Simulation summary

CdZn3S2Te2 (P3m1, No. 156) by r²SCAN => unit-cell volume (8 atoms) 201.7 Å³
La4SiSb (C2/c, No. 15) by r²SCAN => conventional cell volume (24 atoms) 755.8 Å³
Cs3Tl3As2 (R-3m, No. 166) by r2SCAN+rVV10 => volume of the conventional unit cell (hexagonal axes) 882.0 Å³, number of formula units Z 3
Ba7Al13 (P-3m1, No. 164) by r²SCAN => unit cell volume 545.6 Å³, number of formula units Z 1, volume per atom 27.28 Å³
GdCuGe24Si32P5H (P1, No. 1) by HSEsol => unit cell volume 1302 Å³, number of formula units Z 1, volume per atom 20.35 Å³
InTaO3 (Pm-3m) by r²SCAN => conventional cell volume (5 atoms) 65.75 Å³, volume per atom 13.15 Å³
Ba2Ge3 (Imm2, No. 44) by GGA-PBEsol => unit cell volume (Z = 2) 310.9 Å³
β-Li3BN2 by r²SCAN => unit-cell volume 222.5 Å³, number of atoms in the cell 24, volume per atom 9.270 Å³